DFT results

Formula & Space group & System & Method & Remark & Result \\
\hline
Cu1 Ga1 S1 Te1 & Cc, monoclinic & holes & r2SCAN + spin-orbit coupling & The undoped crystal's own electrons and holes change the coefficient by 10 μV/K or more up to 10¹⁸ per cm³ at 900 K, and the second set's often at heavier doping and lower temperature too. Those values hang on the gap, and on giving electrons and holes the same relaxation time. r2SCAN usually makes a gap too narrow. HSE06 gives these bands a gap of 1.55 eV & (PF/τ)_max (300 K, abs(S) ≥ 100 μV/K) 5.2 ×10¹⁰ W/(m K² s) \\
Al4 Cu1 Ru3 & Pmmm, orthorhombic & - & r²SCAN & - & average imaginary part of the interband relative permittivity (800–2500 nm) 21 \\
rocksalt lanthanum monophosphide & - & - & SCAN & doubtful: the gap is so narrow that the bands may be crossed or inverted & computed band-gap energy 0.09 eV \\
stannite-type Cu2HgSiTe4 & - & - & HSEsol & - & net spin moment 0.00 μB/atom \\
As1 Ga1 In4 P4 & I-4m2, tetragonal & - & HSE06 & - & computed band-gap energy 1.35 eV \\
VMo2Rh9 & P4/mmm & - & r²SCAN & - & magnitude of CQ(Mo) 0.171 MHz; maximum molybdenum nuclear quadrupole resonance (NQR) frequency 0.051 MHz \\
calcium-ferrite-type CaGa2O4 & Pnma & - & r2SCAN+rVV10 & - & shear modulus 106 GPa; modulus of elasticity in tension 269 GPa \\
Sr2SeTe & P4/mmm & - & r2SCANh & - & computed minimum vertical band gap 2.842 eV \\
Fe2 O8 Pa1 W1 & I-4m2, tetragonal & - & r2SCAN+U & - & net spin moment 0.00 μB/atom \\
Ca8Al3 & P-1 & (1-10) surface, ending in Ca over Ca and Ca & r²SCAN & - & E_vac − EF 3.10 eV \\
Ir1 O6 Sr4 & R-3c, rhombohedral & - & r²SCAN & - & a-axis thermal pressure coefficient at 300 K 3.7 MPa/K; thermal pressure coefficient along the b axis at 300 K 3.7 MPa/K; ∂Pc/∂T at constant strain at 300 K 4.4 MPa/K \\
Fe1 P1 Ta4 & P4/mcc, tetragonal & - & r²SCAN & - & pressure derivative of the highest mode frequency 2.9 cm-1/GPa; Grueneisen coefficient of the highest-lying vibrational mode 1.86; minimum of −∂ln ωi/∂ln V over modes with ωi ≥ 50 cm-1 0.6; bulk modulus 229 GPa \\
HfTiZr2Se8 & C2 & - & r2SCAN+D3(BJ) & - & formation energy per atom -1.50 eV atom⁻¹ \\
Mo1 Ni1 & Pmma, orthorhombic & at the lattice parameters of MoIr & HSEsol & - & computed band-gap energy 0.00 eV \\
melt-quenched amorphous Ge17S50Te33 & - & - & r2SCAN+rVV10 & a learned potential made the glass; its conductivities tend to be high & κ_min (Cahill-Pohl, 300 K) 0.28 W/(m K); high-T Cahill-Watson-Pohl minimum thermal conductivity 0.28 W/(m K); longitudinal elastic wave speed 2.35 km/s; transverse speed of sound 1.29 km/s \\
Ni1 O12 Te4 & P1, triclinic & - & r2SCAN+U & - & hole effective mass mh* at 6° from [010] 0.89 m_e; hole effective mass at 6 degrees from the crystallographic a direction 2.1 m_e; mh at 4° to the (001) plane normal 6.5 m_e \\
CuZnP & P3m1 & - & r²SCAN & - & energy width ΔE of the hyperbolic window 0.24 eV; average imaginary part of the interband relative permittivity (800–2500 nm) 3.0 \\
Mn3 Ru1 Ta2 & P6_3/mmc, hexagonal & - & r²SCAN & - & tantalum electric field gradient (Vzz) -1.66 ×10²¹ V/m²; (Vxx − Vyy)/Vzz at the Ta site 0.74; magnitude of CQ(Ta) 127 MHz; maximum tantalum nuclear quadrupole resonance (NQR) frequency 25.7 MHz; manganese electric field gradient (Vzz) -1.32 ×10²¹ V/m²; (Vxx − Vyy)/Vzz at the Mn site 0.55 \\
Al2 As4 Ca3 & C2/c, monoclinic & - & HSE06 & - & net spin moment 0.00 μB/atom \\
Mg1 Sc1 Si6 & P4/mmm, tetragonal & - & PBEsol & - & mean atomic volume 15.3 Å³/atom \\
Cs2 N2 Tb6 Te7 & C2/m, monoclinic & - & r2SCAN+rVV10 & - & per-atom electron population of the occupied Cs(5p) states 6.0; cesium 5p band centre (filled states only, valence band top at zero) -8.83 eV; per-atom electron population of the occupied Tb(5d) states 1.8; terbium 5d band centre (filled states only, valence band top at zero) -2.52 eV; per-atom electron population of the occupied N(2p) states 4.0; nitrogen 2p band centre (filled states only, valence band top at zero) -2.23 eV \\
AuGeSb & C2 & - & r2SCAN+rVV10 & - & minimum Ge–Ge interatomic distance 2.48 Å; closest Au–Ge contact distance 2.49 Å; closest Ge–Sb contact distance 2.66 Å \\
Ca5 Sr3 Te8 & R-3m, rhombohedral & T/K = 300 & r2SCAN+rVV10 & - & median heat-carrier MFP 37 nm; median group speed of heat-conducting phonon modes 1.9 km/s; median phonon lifetime (heat-carrying modes) 19 ps \\
TlMg2OsO6 & P1 & - & HSE06 & - & maximum local magnetic moment 1.41 μB; spontaneous magnetization 0.00 T; energy gain of the FM state over the most stable alternative spin configuration -41.4 meV per magnetic atom \\
Ba2 H1 Lu1 O5 Zr1 & Cm, monoclinic & - & an estimate of Ce³⁺'s light (r2SCAN+U ΔSCF and a learned potential's force constants, scaled to measurement) & - & estimated Eem (Ce³⁺, 5d→4f) 1.88 eV \\
C2 N2 Ru3 Ti1 & I4/mmm, tetragonal & - & PET-MAD-S 1.6 (machine-learned potential) & - & mean atomic volume 9.9 Å³/atom \\
Ag2 K1 O4 Rb1 & Amm2, orthorhombic & at 2.5 gigapascals & PBEsol & - & total (electronic + ionic) dielectric constant 6.7 \\
NiSb2(010) (Pnnm)/Sb2Te3(0001) (R-3m) interface & - & - & r2SCAN+rVV10 & - & shortest interfacial contact distance 3.23 Å; interfacial dipole energy 0.194 eV \\
Cu3 O16 W4 Zn1 & P1, triclinic & - & r2SCAN+U & - & magnitude of the Cu spin magnetic moment with spin-orbit coupling 0.74 μB \\
C24H26N2O14Zn2 & P-1, triclinic & - & r2SCAN+rVV10 & - & second-order elastic constant C24 7.5 GPa; second-order elastic constant C25 -4.2 GPa; second-order elastic constant C26 -3.0 GPa; second-order elastic constant C34 6.8 GPa; second-order elastic constant C35 -20.5 GPa; second-order elastic constant C36 -5.7 GPa \\
La5Ni2Au2 & Cmce & - & r²SCAN & - & N_5d(EF) of La in states/(eV·La atom) 1.19; N_4f(EF) of La in states/(eV·La atom) 0.12; N_3d(EF) of Ni in states/(eV·Ni atom) 0.29; N_5d(EF) of Au in states/(eV·Au atom) 0.096 \\
Fe1 Mn1 Ta1 Ti1 & F-43m, cubic & - & r²SCAN & - & unscreened intraband plasma energy 3.51 eV; energy of the lowest plasmon mode 10.68 eV; opaque-surface solar absorptance α_sol 44 %; visible light transmittance of a 10 nm film 11 %; average imaginary part of the interband relative permittivity (800–2500 nm) 17 \\